Calculated properties

CuAl3As2Se2 (space group P-4m2), N_Se
functional: r²SCAN with HSE06 band edges
remark: further charges may be stable
ZPL of the conduction-band-to-defect transition (initial charge state 0): 1.45 eV
Franck-Condon shift d_FC for capture of an electron by a center of charge 0: 0.10 eV
vertical emission energy for radiative electron capture by the 0 state: 1.34 eV
luminescence band width at 300 K for capture of an electron by the defect with charge 0: 0.17 eV